r2SCAN+rVV10 run on Mg2SnI6 in P-31m finished: unit-cell volume = 331.4 Å³, number of atoms in the cell = 9
EAM (force field) run on Ru finished: unit-cell volume (2 atoms) = 27.16 Å³